Ag3Pd3RhO8 [P-1]; r²SCAN; cell volume V 208.8 Å³; number of atoms in the cell 15; volume per atom 13.92 Å³
hexagonal As2 Ca4 Se1 [P6̄m2]; GGA-PBEsol; cell volume V (7 atoms) 251.7 Å³
rhombohedral Al2 Mg1 O6 Zr1 [R32]; MACE-MPA-0 (machine-learned potential); cell volume V (hexagonal axes, 30 atoms) 290.9 Å³; volume per atom 9.696 Å³
Li2CdO2 [P-3m1]; r²SCAN; cell volume V 50.50 Å³; number of atoms in the cell 5
monoclinic Ge1 Li4 O6 Ru1 [C2]; r²SCAN; cell volume V (Z = 2) 211.4 Å³
tetragonal Ge1 S1 Y1 [P4/nmm]; PET-OMAD-S (machine-learned potential); cell volume V 121.0 Å³; number of atoms in the cell 6; volume per atom 20.17 Å³
NdO2 [Pa-3]; GGA-PBE; cell volume V 192.5 Å³; number of atoms in the cell 12; volume per atom 16.04 Å³
monoclinic Cr2 F15 Li1 Re2 [C2/c]; r2SCAN+U; cell volume V (80 atoms) 992.8 Å³; volume per atom 12.41 Å³